Simulation summary

AcCaN₄Tc in P2₁/m by r2SCAN → volume 17 Å³ per atom